First-principles data

| Formula | Space group | System | Method | Total magnetic moment change ΔM upon vacancy formation [μ_B] |
|---|---|---|---|---|
| InRh2La2 | P4/mbm, tetragonal | neutral La vacancy (V_La) | r²SCAN | 0.00 |
| GaLa2P | Cmcm, orthorhombic | neutral Ga vacancy (V_Ga) | r²SCAN | 0.00 |